Calculated properties

| Formula | Space group | System | Functional | Remark | Result |
|---|---|---|---|---|---|
| Mo$_4$Fe | I4/m, No. 87 | - | PBEsol+DMFT | - | largest local d moment surviving at long times in the paramagnet 1.755 μ_B; maximum instantaneous local moment of a d shell 2.333 μ_B |
| VAu | P4/nmm, No. 129 | - | PBEsol+DMFT | - | largest local d moment surviving at long times in the paramagnet 0.749 μ_B; maximum instantaneous local moment of a d shell 2.069 μ_B; quasiparticle mass enhancement factor m*/m$_b$ 1.751 |
| CrSbSe$_3$ | Pnma, No. 62 | - | PBEsol+DMFT | - | largest local d moment surviving at long times in the paramagnet 3.242 μ_B; maximum instantaneous local moment of a d shell 3.444 μ_B |
| Cr$_2$TiHf$_2$N$_5$ | R$\bar{3}$m, No. 166 | neutral vacancy on the Ti sublattice, 40 atoms/cell | PBEsol+DMFT | - | largest local d moment surviving at long times in the paramagnet 2.683 μ_B; maximum instantaneous local moment of a d shell 2.963 μ_B |
| PbCuAsS4 | I-4 | I-4 order with 33% unlike pairs | PBEsol+DMFT | - | largest local d moment surviving at long times in the paramagnet 0.048 μ_B; maximum instantaneous local moment of a d shell 0.498 μ_B; quasiparticle mass enhancement factor m*/m$_b$ 1.023 |
| CaCo$_2$Sn$_2$ | I4/mmm, No. 139 | - | PBEsol+DMFT | - | largest local d moment surviving at long times in the paramagnet 0.242 μ_B; maximum instantaneous local moment of a d shell 1.420 μ_B; quasiparticle mass enhancement factor m*/m$_b$ 1.460 |
| L12 Ni$_3$Mn | - | lattice parameters set to Ni$_3$Pd values | PBEsol+DMFT | - | largest local d moment surviving at long times in the paramagnet 3.562 μ_B; maximum instantaneous local moment of a d shell 3.717 μ_B |
| TiSi$_2$C$_3$ | P3m1, No. 156 | -0.5% isotropic strain within the (10$\bar{1}$0) plane | PBEsol+DMFT | - | largest local d moment surviving at long times in the paramagnet 0.000 μ_B; maximum instantaneous local moment of a d shell 1.464 μ_B |
| HfTi$_2$Se | - | film with its surfaces parallel to the (110) planes, thickness: approx. 10 Å, indexing: ordered cell | PBEsol+DMFT | - | largest local d moment surviving at long times in the paramagnet 0.296 μ_B; maximum instantaneous local moment of a d shell 1.696 μ_B; quasiparticle mass enhancement factor m*/m$_b$ 1.203 |
| inverse Heusler Mn$_2$CoGa | F$\bar{4}$3m, No. 216 | Zn dopant on a Mn site (next to 4 Co and 4 Mn), 1/16 substitution | PBEsol+DMFT | - | largest local d moment surviving at long times in the paramagnet 2.641 μ_B; maximum instantaneous local moment of a d shell 3.021 μ_B |
| Cs$_3$CrO$_8$ | I$\bar{4}$2m, No. 121 | - | PBEsol+DMFT | - | largest local d moment surviving at long times in the paramagnet 1.120 μ_B; maximum instantaneous local moment of a d shell 1.840 μ_B |
| CsCl-type TiNi | - | - | PBEsol+DMFT | - | largest local d moment surviving at long times in the paramagnet 0.211 μ_B; maximum instantaneous local moment of a d shell 1.651 μ_B; quasiparticle mass enhancement factor m*/m$_b$ 1.307 |
| Cr$_9$Li$_2$Si$_{16}$ | C2, No. 5 | middle dopant pair | PBEsol+DMFT | - | largest local d moment surviving at long times in the paramagnet 0.388 μ_B; maximum instantaneous local moment of a d shell 1.916 μ_B |
| beta-Co2As2O7 | C2/m | (110) surface, 9.9 Å film | PBEsol+DMFT | - | largest local d moment surviving at long times in the paramagnet 2.932 μ_B; maximum instantaneous local moment of a d shell 2.947 μ_B |
| TiTaAlC | P63mc | - | PBEsol+DMFT | - | largest local d moment surviving at long times in the paramagnet 0.091 μ_B; maximum instantaneous local moment of a d shell 1.554 μ_B; quasiparticle mass enhancement factor m*/m$_b$ 1.063 |
| La$_3$NiAlS$_7$ | P6$_3$, No. 173 | - | PBEsol+DMFT | not the ground state | largest local d moment surviving at long times in the paramagnet 1.759 μ_B; maximum instantaneous local moment of a d shell 1.839 μ_B |
| Pd$_2$PtSn | P4/mmm, No. 123 | -1.5% isotropic strain within the (001) plane | PBEsol+DMFT | - | largest local d moment surviving at long times in the paramagnet 0.015 μ_B; maximum instantaneous local moment of a d shell 0.700 μ_B; quasiparticle mass enhancement factor m*/m$_b$ 1.033 |
| LaCoH6 | R-3m | - | PBEsol+DMFT | - | largest local d moment surviving at long times in the paramagnet 0.000 μ_B; maximum instantaneous local moment of a d shell 1.231 μ_B |
| PdSnBiSb | Pm, No. 6 | - | PBEsol+DMFT | - | largest local d moment surviving at long times in the paramagnet 0.019 μ_B; maximum instantaneous local moment of a d shell 0.698 μ_B; quasiparticle mass enhancement factor m*/m$_b$ 1.011 |
| Ti2CoNi2Si4 | P-3m1 | - | PBEsol+DMFT | - | largest local d moment surviving at long times in the paramagnet 0.164 μ_B; maximum instantaneous local moment of a d shell 1.624 μ_B; quasiparticle mass enhancement factor m*/m$_b$ 1.128 |
| Y$_2$Co$_2$In | Immm, No. 71 | - | PBEsol+DMFT | - | largest local d moment surviving at long times in the paramagnet 0.312 μ_B; maximum instantaneous local moment of a d shell 1.485 μ_B; quasiparticle mass enhancement factor m*/m$_b$ 1.426 |
| Rh$_3$Co$_2$ | R$\bar{3}$m, No. 166 | - | PBEsol+DMFT | - | largest local d moment surviving at long times in the paramagnet 0.954 μ_B; maximum instantaneous local moment of a d shell 1.709 μ_B; quasiparticle mass enhancement factor m*/m$_b$ 2.041 |
| Heusler Co$_2$MnGa | Fm$\bar{3}$m, No. 225 | -1% isotropic strain within the (111) plane | PBEsol+DMFT | - | largest local d moment surviving at long times in the paramagnet 3.255 μ_B; maximum instantaneous local moment of a d shell 3.474 μ_B |
| MnFe$_3$Al$_2$ | P$\bar{3}$m1, No. 164 | - | PBEsol+DMFT | - | largest local d moment surviving at long times in the paramagnet 2.917 μ_B; maximum instantaneous local moment of a d shell 3.235 μ_B |